Simulation summary

We ran PET-OMat-S (machine-learned potential) on rhombohedral ZrNb6N7 [#166] and found that its unit cell volume (hexagonal axes, 42 atoms) is 471.0 Å³ and its volume per atom is 11.22 Å³.
When HfNb2N3 [P-3m1] is calculated with optB88-vdW, the volume of the unit cell (6 atoms) is 66.49 Å³.
We ran PBEsol on monoclinic Sn5SiGe8 [#8] and found that its cell volume V is 744.6 Å³, its number of atoms in the cell is 28 and its volume per atom is 26.59 Å³.
When trigonal GePb2 [#164] is calculated with PBE, the conventional cell volume (6 atoms) is 220.9 Å³.
We ran PBEsol on sigma-Ta2Al [P42/mnm] and found that its cell volume is 501.0 Å³ and its number of formula units Z is 10.
We ran rigid-ion Morse (force field) on tetragonal BaCaTi2O6 [#99] (remark: doubtful) and found that its cell volume is 121.1 Å³ and its number of formula units Z is 1.
We ran PBEsol on monoclinic SnGe3O7 [#5] and found that its cell volume (22 atoms) is 264.5 Å³.
When L12 Fe3Al is calculated with PET-OMat-S (machine-learned potential), the volume of the unit cell is 48.66 Å³, the number of formula units Z is 1 and the volume per atom is 12.17 Å³.
When tetragonal LaZnPO [#129] is calculated with PW91, the unit cell volume (8 atoms) is 147.0 Å³.
When tetragonal Sc5SnGe2 [#140] is calculated with r2SCAN, the volume of the unit cell is 684.5 Å³ and the number of formula units Z is 4.
When orthorhombic BiSeI [#62] is calculated with rev-vdW-DF2, the conventional cell volume is 395.4 Å³ and the number of formula units Z is 4.
We ran MS0 on cubic LiTaOsPb [#216] and found that its cell volume is 257.4 Å³ and its number of formula units Z is 4.
We ran MS-B86bl on hexagonal NaAlAsH [#186] and found that its cell volume is 156.0 Å³, its number of atoms in the cell is 8 and its volume per atom is 19.50 Å³.
When NbAu [P4/nmm] is calculated with r2SCAN, the unit cell volume (Z = 2) is 71.12 Å³.
We ran r2SCAN on MnCoPdAl [F-43m] and found that its unit cell volume is 210.7 Å³, its number of formula units Z is 4 and its volume per atom is 13.17 Å³.
When B2 MgAu [#221] is calculated with SevenNet-0 (machine-learned potential), the unit cell volume is 36.17 Å³ and the number of atoms in the cell is 2.
When trigonal Ce2ZrO6 [#164] is calculated with PBE, the volume of the conventional unit cell (9 atoms) is 115.0 Å³ and the volume per atom is 12.78 Å³.
When perovskite BaSnO3 is calculated with rVV10, the cell volume (Z = 1) is 73.60 Å³.
We ran r²SCANh on orthorhombic LiAlSi2S6 [#21] and found that its volume of the unit cell (Z = 2) is 416.8 Å³ and its volume per atom is 20.84 Å³.
We ran r2SCAN on rhombohedral Na5LiO6 [#155] and found that its cell volume V (hexagonal axes) is 427.7 Å³ and its number of atoms in the cell is 36.
When tetragonal MgSc2Se4 [#111] is calculated with HSE06, the volume of the conventional unit cell is 206.4 Å³ and the number of atoms in the cell is 7.
We ran r2SCAN on tetragonal YSi2 and found that its volume of the conventional unit cell (Z = 4) is 230.2 Å³.
We ran r²SCAN+rVV10 on triclinic C10H12N2OS2 [#2] and found that its conventional cell volume is 542.2 Å³ and its number of formula units Z is 2.
When cubic ScPb2TaO6 [Fm-3m] is calculated with MACE-MPA-0 (machine-learned potential), the unit-cell volume (40 atoms) is 554.3 Å³.